## intermetallic TiTaCr (No. 74)
r2SCAN meta-GGA results
volume of the conventional unit cell: 189.1 Å³
number of atoms in the cell: 12
volume per atom: 15.76 Å³

## Pb<sub>3</sub>ZrO<sub>5</sub> (lead zirconium oxide) (No. 14)
r²SCAN+rVV10 results
unit-cell volume (36 atoms): 635.8 Å³

## K<sub>5</sub>H<sub>4</sub>Br (No. 166)
vdW-DF3-opt2 results
cell volume (hexagonal axes): 741.9 Å³
number of atoms in the cell: 30

## Y3Ni2B2N3 (I4/mmm)
r2SCAN meta-GGA results
unit cell volume (Z = 2): 240.4 Å³